Simulation summary

- GdBiFe2O6 in Pmc21: DFT-r2SCAN (remark: the magnetic order is undecided) magnetic moment 0.00 μB/formula unit
- SrLa2Ni9In6 in P6/mmm: DFT-r2SCAN magnetic moment 0.00 μB/formula unit
- FeCoNi2 in I-4m2: DFT-PBEsol (remark: another spin order may be lower) magnetic moment 5.54 μB/formula unit
- CoNiIr2 in P4/mmm: DFT-PBEsol (remark: another spin order may be lower) magnetic moment 1.75 μB/formula unit
- Sn3VO5 in P1: r²SCAN+U+rVV10 (remark: the magnetic order is undecided) magnetic moment 0.00 μB/formula unit
- Mn2ZnC in R3m: DFT-HSE06 (remark: other calculations of this phase find no net moment) magnetic moment 5.18 μB/formula unit
- TaCo2B2 in C2/m: DFT-r2SCAN (remark: the magnetic order is undecided) magnetic moment 1.68 μB/formula unit
- ReTeSe in F-43m: r²SCAN+rVV10 magnetic moment 0.00 μB/formula unit
- Bi2Mg9O9 in Cmme: DFT-r2SCAN magnetic moment 0.00 μB/formula unit
- Zn2SnGeP4 in I-4: HSE06+D3 magnetic moment 0.00 μB/formula unit
- Cs2Pu3O8(TeO3)2 in P-1: r²SCAN+U magnetic moment 6.00 μB/formula unit
- Zn2Sn2Sb3P in C2: r²SCAN+rVV10 magnetic moment 0.00 μB/formula unit
- PbFe(BO3)2 in R-3: r²SCAN+U magnetic moment 4.02 μB/formula unit
- Li2CaSiO4 in I-42m: r²SCAN+rVV10 magnetic moment 0.00 μB/formula unit
- TlPr2MnTe5 in C2/m: DFT-r2SCAN (remark: 4f moments left out) magnetic moment 0.00 μB/formula unit
- Tm5Mg2S8 in I4/mmm: DFT-r2SCAN (remark: 4f moments left out) magnetic moment 0.00 μB/formula unit